Simulation summary

Formula	Symmetry	Case	Functional	Result
Ca₂Ni₄Ge₃As	#99	-	r2SCAN meta-GGA	wavelength at the reflectance minimum 580 nm; R_min at the reflectivity dip 37 %
In₅Se	#123	-	r2SCAN meta-GGA	real part of the dielectric function at 633 nm -30; imaginary relative permittivity (2nk) at 633 nm 26
Zr2VGa2	P4/mbm	-	r2SCAN meta-GGA	Zr-site Vzz -4.52 ×10²¹ V/m²; EFG asymmetry parameter η at the Zr site 0.71; modulus of the zirconium nuclear quadrupole coupling e²Qq/h 19.2 MHz; frequency of the uppermost Zr NQR line 5.33 MHz; V-site Vzz 2.48 ×10²¹ V/m²; EFG asymmetry parameter η at the V site 0.00
MgCdHgTe₃	#8	-	DFT-LDA	computed band gap 0.5 eV
TaNb₃Ru₄	#123	-	r2SCAN meta-GGA	orbital-resolved DOS at EF for Ta 5d (eV⁻¹ per Ta atom) 0.42; orbital-resolved DOS at EF for Nb 4d (eV⁻¹ per Nb atom) 1.00; orbital-resolved DOS at EF for Ru 4d (eV⁻¹ per Ru atom) 0.71
Cs₃SnPSe₇	#2	-	r2SCAN+rVV10	average Cs Bader charge 0.81 e; average Sn Bader charge 1.24 e; average P Bader charge 0.55 e; average Se Bader charge -0.60 e
Sb₅Se₈	#216	-	r2SCAN+rVV10	modulus of elasticity in shear 4.1 GPa; E-modulus 11.7 GPa; Poisson's ratio 0.44; density 5.10 g/cm³; bulk modulus B 32.1 GPa; elastic anisotropy index Aᵁ 0.01
BaYAgS3	Cmcm	-	r2SCAN meta-GGA	average LO phonon energy 30 meV
CuGa₃As₂Te₂	#115	H in an interstitial position, in the growth that favours it most	r2SCAN+rVV10 with HSE06 band edges	formation energy at the VBM for charge state +1 1.57 eV; formation energy at the VBM for charge state -1 2.39 eV
ZrIn₂Si	#139	-	HSE06 hybrid DFT	E_f -0.2 eV per atom
Au₆InSn	#65	+2.25% shear strain between [100] and [010]	PET-OMat-S (machine-learned potential)	energy relative to the unstrained structure 0.458 meV/atom; shearing stress 0.336 GPa
Co2Pd5GaS2	I4/mmm	-	r2SCAN meta-GGA	B0 147 GPa